Compound & Symmetry & Theory & Result \\
\hline
Y$_2$NiN$_2$ & No. 139 & r²SCAN & worst-axis ρ$_{0λ}$ 119 ×10⁻¹⁶ Ω m² \\
Sc$_4$BiS$_2$ & No. 63 & r²SCAN & worst-axis ρ$_{0λ}$ 51.8 ×10⁻¹⁶ Ω m² \\
Sr$_2$Pt$_4$Si$_3$Sb & No. 115 & r²SCAN & worst-axis ρ$_{0λ}$ 67.2 ×10⁻¹⁶ Ω m² \\
BaCa2 & Immm & r²SCAN & worst-axis ρ$_{0λ}$ 39.7 ×10⁻¹⁶ Ω m² \\
ordered Ta$_{0.8}$Nb$_{0.2}$Se$_2$ & No. 160 & r2SCAN+rVV10 & worst-axis ρ$_{0λ}$ 441 ×10⁻¹⁶ Ω m²; transport spin polarization 9 % \\
Ag$_2$Nb$_3$TeSe$_6$ & No. 38 & r²SCAN & worst-axis ρ$_{0λ}$ 91.2 ×10⁻¹⁶ Ω m² \\
Zr3Ni & Cmcm & r²SCAN & worst-axis ρ$_{0λ}$ 22.4 ×10⁻¹⁶ Ω m² \\
Ta$_2$VB$_2$ & No. 127 & r²SCAN & worst-axis ρ$_{0λ}$ 16.6 ×10⁻¹⁶ Ω m² \\
BaMg$_2$InGa & No. 107 & r²SCAN & worst-axis ρ$_{0λ}$ 19.6 ×10⁻¹⁶ Ω m² \\
Ag4Zn3Al2 & P-1 & r²SCAN & worst-axis ρ$_{0λ}$ 14.3 ×10⁻¹⁶ Ω m² \\
SrZrP$_2$ & No. 160 & r²SCAN & worst-axis ρ$_{0λ}$ 217 ×10⁻¹⁶ Ω m² \\
ScCuIn & No. 51 & r²SCAN & worst-axis ρ$_{0λ}$ 129 ×10⁻¹⁶ Ω m² \\
Cu$_6$TaO$_8$ & No. 22 & r2SCAN+U & worst-axis ρ$_{0λ}$ 750 ×10⁻¹⁶ Ω m²; transport spin polarization -60 % \\
FeRh$_2$Ir & No. 119 & r²SCAN & worst-axis ρ$_{0λ}$ 17.1 ×10⁻¹⁶ Ω m² \\
La$_2$IrAl$_8$ & No. 123 & r²SCAN & worst-axis ρ$_{0λ}$ 35.6 ×10⁻¹⁶ Ω m² \\
Cr$_8$N & No. 136 & r²SCAN & worst-axis ρ$_{0λ}$ 42.9 ×10⁻¹⁶ Ω m² \\